{"formula": "Er3BeCrS7", "sg": "P63", "xc": "r²SCAN", "per cent change in a-axis length for a unit-cell volume change of 1 per cent": 0.40, "% change in c per 1% change in cell volume": 0.20}
{"formula": "MnRh2S4", "sg": "Fd-3m", "xc": "r²SCAN", "stiffness coefficient c11 [GPa]": 152, "stiffness coefficient c12 [GPa]": 79.4, "stiffness coefficient c44 [GPa]": 45.7}
{"formula": "InSbTe", "sg": "Pnma", "case": "temperature: 600, doping: 19", "xc": "r2SCAN's bands with HSE06's correction to the gap (with spin-orbit coupling)", "calculated E_g with SOC (negative values indicate band overlap) [eV]": 0.99}
{"formula": "glassy (In2O3)0.852(SnO2)0.148", "xc": "r²SCAN", "remark": "a learned potential made the glass", "low-frequency dielectric constant": 15.352}
{"formula": "Cmcm InBr(110) on I-42d CuInSe2(110)", "xc": "r2SCAN+rVV10", "W_sep [J/m²]": 0.492, "shortest interfacial contact distance [Å]": 2.63, "interfacial dipole energy [eV]": -0.701}
{"formula": "ZnGaAlO4", "sg": "Imma", "case": "O vacancy (V_O), site 8i at 0.23 0.25 0.02, in the growth that favours it most", "xc": "r2SCAN with HSE06 band edges", "remark": "further charges may be stable", "formation energy in the +2 charge state with the Fermi level at the valence band maximum [eV]": -3.82, "formation energy in the +1 charge state with the Fermi level at the valence band maximum [eV]": -0.93, "formation energy in the 0 charge state with the Fermi level at the valence band maximum [eV]": 2.00}
{"formula": "SnSeS", "sg": "P63mc", "xc": "r2SCAN+rVV10 shifted to the HSE06 gap", "long-wavelength refractive index": 2.86, "clamped-ion dielectric permittivity ε(∞)": 8.17, "refractive index at 589 nm": 3.31, "zero-frequency electronic birefringence Δn(0)": 0.103, "Δn at 589 nm": 0.076, "energy at which direct absorption first reaches 1 per micrometre [eV]": 2.14}
{"formula": "ordered In0.5Ga0.5As0.5P0.5", "sg": "R3m", "xc": "HSE06+D3", "magnetization M [μB per atom]": 0.00}